| formula | symmetry | system | method | result |
|---|---|---|---|---|
| CdAl4O7 | C2/c | (100) surface, ending in half a plane of CdO over AlO2 | r²SCAN | filled surface states above valence top 0.11 eV; empty surface states below conduction bottom 0.22 eV; tensile surface stress averaged over directions -1.6 N/m |
| HgSnPb3S5 | R3m, rhombohedral | - | GW (G0W0@r2SCAN) | calculated smallest direct gap 0.749 eV |
| ReCr2O6 | P42/mnm, tetragonal | - | r2SCAN+U and HSE06 | highest polar longitudinal frequency 791 cm-1 |
| Cd2GeSiN4 | I-4, tetragonal | - | PET-OMAD-S (machine-learned potential) | lowest optical phonon at the zone centre (negative if imaginary) 106.1 cm⁻¹ |
| Pn-3m Cu2O(110) on F-43m LuNiSb(110) | - | - | r2SCAN+rVV10 with HSE06 band edges | valence offset (film less substrate) -1.42 eV; conduction offset (film less substrate) 0.183 eV |
| Cu2Bi2YO4Se2(105) slab | I4/mmm, tetragonal | outermost layer O, subsurface Cu, O and Se | r²SCAN | surface energy 0.53 J/m2 |
| NdRbS2 | R-3m, rhombohedral | - | r2SCAN+rVV10 | quadrupole coupling size (S) 0.107 MHz; highest NQR line (S) 0.054 MHz |
| Cu3CoCa2Ge4 | P-4m2, tetragonal | - | r²SCAN | states at the Fermi level per eV per atom of its element (Ca 3d) 0.28; states at the Fermi level per eV per atom of its element (Co 3d) 0.84; states at the Fermi level per eV per atom of its element (Cu 3d) 0.10; states at the Fermi level per eV per atom of its element (Ge 4s) 0.044; states at the Fermi level per eV per atom of its element (Ge 4p) 0.36 |
| La2H2TeS | P-3m1, trigonal | - | r²SCAN | mean electron effective mass 0.44 m_e |
| Al5NiRu4 | C2/m, monoclinic | under uniaxial strain of +3% in the [010] direction | PET-MAD-S 1.6 (machine-learned potential) | volume 13.2 Å³/atom |
| Sn5Ga | Cmmm, orthorhombic | - | r²SCAN | wavelength (dip in reflectance) 740 nm; reflectance (dip in reflectance) 80 % |
| Mn3Fe2SbP6O24 | P1, triclinic | - | r2SCAN+U | volume 12.3 Å³/atom |